Calculated properties

Crystal & Symmetry & Case & Method & Remark & Result \\
\hline
tetragonal Ir$_{12}$RuCo$_3$ & P4/mmm & - & DFT (r2SCAN) & - & net spin moment 0.00 μ_B/atom \\
cubic Ta$_2$CaO$_6$ & Pm-3 & (100) slab, terminated by half a layer of CaO$_2$ over 2 O, from the bulk band edges & DFT (r2SCAN) & - & surface electron affinity (EA) 4.08 eV \\
monoclinic Pt$_2$SnS$_2$Se$_4$ & C2 & - & HSE06+D3(BJ) & - & computed band gap 0.84 eV \\
benitoite-type BaTiSi$_3$O$_9$(0001)/rhombohedral GeSb$_2$Te$_4$(0001) & - & - & r²SCAN+rVV10 with HSE06 band edges & - & hole barrier from BaTiSi$_3$O$_9$ into GeSb$_2$Te$_4$ -3.31 eV; electron barrier from GeSb$_2$Te$_4$ into BaTiSi$_3$O$_9$ 1.53 eV \\
Zr3Ir2AuZn3 & P-62m & - & DFT (r2SCAN) & - & stiffness coefficient c$_{11}$ 249 GPa; stiffness coefficient c$_{12}$ 116 GPa; stiffness coefficient c$_{13}$ 131 GPa; stiffness coefficient c$_{33}$ 171 GPa; stiffness coefficient c$_{44}$ 77.0 GPa \\
tetragonal Mo$_2$SrNaO$_6$ & P4/mmm & spin polarisation off & r²SCAN+rVV10 & - & volume 12.0 A^3/atom \\
cubic Ti$_3$Cr$_2$Ca$_3$O$_{12}$ & Ia-3d & - & r²SCAN+U & - & volume 12.1 A^3/atom \\
monoclinic V$_2$CrLi$_3$O$_6$ & C2/m & - & DFT (r2SCAN) & - & largest site-resolved magnetic moment 2.36 Bohr magnetons; net magnetization 0.00 T; energy change from FM to the most stable non-FM ordering -81 meV per magnetic atom \\
orthorhombic Ni$_4$B$_3$ & Pnma & - & DFT (r2SCAN) & - & interband ε$_2$ at 0.5 eV 60; interband ε$_2$ at 0.75 eV 36; interband ε$_2$ at 1 eV 36; interband ε$_2$ at 1.25 eV 39; interband ε$_2$ at 1.5 eV 30; interband ε$_2$ at 2 eV 25 \\
monoclinic Al$_8$CuRh$_2$ & C2/m & (010) slab, 13.6-Å-thick slab & AM05 & - & density of states within about 0.2 eV of the Fermi energy 0.287 states/eV per atom \\
monoclinic AlAu$_6$AgSr$_2$ & C2/m & - & DFT (r2SCAN) & - & unscreened Drude plasma energy 4.08 eV; lowest principal unscreened plasma frequency 3.32 eV; Q$_{LSP}$ (−ε′/ε″) at 633 nm 0.51; solar-weighted absorptance of an optically thick sample 36 %; luminous transmittance T$_{lum}$ for a 10 nm thin film 30 %; width of the hyperbolic region 0.00 eV \\
orthorhombic UKO$_3$Br & Cmcm & - & DFT (r2SCAN) & - & conduction-band effective mass 20.00 mₑ \\
rhombohedral Zn$_2$SeTe & R3m & R3m ordered phase, 12% dissimilar pairs & Stillinger-Weber (force field) & - & energy relative to the R3m ordering with 25% unlike pairs -0.333 meV per atom \\
monoclinic Sn$_2$P$_2$S$_6$ & P2$_1$/c & at T = 300 K & DFT (r2SCAN) & - & phonon frequency at which cumulative κ$_{lat}$ reaches 50% of the total 26 cm-1; phonon frequency at which cumulative κ$_{lat}$ reaches 90% of the total 142 cm-1 \\
wolframite TaInO$_4$ & - & single point on the r2SCAN geometry & G₀W₀@r²SCAN & - & computed band gap 5.71 eV \\
pyrite-type SiP$_2$ & Pa-3 & - & the RPA on formation and cohesion (on r²SCAN's orbitals) & - & RPA cohesive energy 3.88 eV/atom; random-phase-approximation (RPA) formation energy -0.16 eV/atom \\
orthorhombic AlCo$_2$Sc$_2$ & Cmmm & - & DFT (r2SCAN) & - & formation energy -0.29 eV/atom \\
Ag₂CeGe₂ & #139 & (001) facet, terminated by a half layer of Ag, with Ge beneath & DFT (r2SCAN) & - & specific surface energy 1.04 J/m2 \\
Mg2CdZnTe4 & Cm & -1.5% uniaxial strain along [001] & HLE17 & - & hole effective mass m$_h$* harmonically averaged over directions 0.522 mₑ \\
rhombohedral MgNa$_3$K$_3$Cl$_8$ & R-3m & - & r²SCAN+rVV10 & - & principal EFG component V$_{zz}$ at the K site -1.94 ×10²¹ V/m²; asymmetry parameter η of the K EFG tensor 0.22; unsigned quadrupole coupling constant (QCC) of K 2.83 MHz; maximum potassium nuclear quadrupole resonance (NQR) frequency 1.43 MHz; principal EFG component V$_{zz}$ at the Na site 0.39 ×10²¹ V/m²; asymmetry parameter η of the Na EFG tensor 0.26 \\
amorphous 55HfO$_2$·39.2ZrO$_2$·5.8Al$_2$O$_3$ & - & - & r²SCAN with HSE06's shift & a learned potential made the glass & computed Tauc band gap 5.285 eV; n (λ = 633 nm) 2.104 \\
TiTaMnCo & P4mm & - & DFT (r2SCAN) & - & principal EFG component V$_{zz}$ at the Ti site 0.05 ×10²¹ V/m²; asymmetry parameter η of the Ti EFG tensor 0.00; unsigned quadrupole coupling constant (QCC) of Ti 0.300 MHz; maximum titanium nuclear quadrupole resonance (NQR) frequency 0.064 MHz; principal EFG component V$_{zz}$ at the Ta site 6.39 ×10²¹ V/m²; asymmetry parameter η of the Ta EFG tensor 0.00 \\
monoclinic NpPr$_2$Cs$_2$Se$_6$ & C2/m & - & r²SCAN+rVV10 & - & volume 36.7 A^3/atom \\
cubic FeCu$_3$S$_4$ & P-43m & - & DFT (r2SCAN) & - & dip position in the reflection spectrum 500 nm; reflectance R(λ$_{dip}$) 15 % \\
monoclinic Ir$_2$RhTe$_6$ & C2/m & - & DFT (r2SCAN) & - & unscreened Drude plasma energy 2.34 eV; lowest principal unscreened plasma frequency 1.35 eV; energy of the lowest-lying plasmon 19.18 eV; solar-weighted absorptance of an optically thick sample 51 %; luminous transmittance T$_{lum}$ for a 10 nm thin film 20 %; width of the hyperbolic region 0.04 eV \\
hexagonal VCa$_6$N$_5$ & P6$_3$/mcm & - & DFT (r2SCAN) & - & distance to the convex hull 39 meV per atom; energy of cohesion 4.57 eV/atom; volumetric mass density 2.89 g cm⁻³ \\
rhombohedral NbTeSe & R3m & - & r²SCAN+rVV10 & - & G-modulus 26.4 GPa; Young's modulus 65.2 GPa; ν 0.24; volumetric mass density 6.67 g cm⁻³; bulk modulus B 35.4 GPa; elastic anisotropy (universal index) 2.1 \\
SrFe6Ge6 & P6/mmm & - & DFT (r2SCAN) & - & interband ε$_2$ at 3 eV 18; interband ε$_2$ at 5 eV 12 \\
RuSiO4 & P1 & - & DFT (r2SCAN) & - & formation energy -2.06 eV/atom \\
monoclinic V$_2$PaK$_2$O$_7$ & C2/m & - & r²SCAN+U shifted to the HSE06 gap & - & index of refraction at 53° to the a-axis for a wavelength of 589 nm 0.72; principal refractive index at 589 nm (axis inclined 36° to c) 2.10; refractive index for 589 nm light polarised parallel to the b-axis 2.20 \\
tetragonal Pb$_3$O$_4$ & P4$_2$/mbc & -2.4% uniaxial strain parallel to [110] & DFT (r2SCAN) & - & hole effective mass m$_h$* harmonically averaged over directions 1.079 mₑ; total energy per atom referenced to zero strain 2.645 meV per atom; uniaxial stress (tension positive) -1.685 GPa \\
triclinic AlGa$_{12}$Zn$_3$ & P-1 & - & DFT (r2SCAN) & - & principal EFG component V$_{zz}$ at the Al site -2.24 ×10²¹ V/m²; asymmetry parameter η of the Al EFG tensor 0.02; unsigned quadrupole coupling constant (QCC) of Al 7.93 MHz; maximum aluminum nuclear quadrupole resonance (NQR) frequency 2.38 MHz \\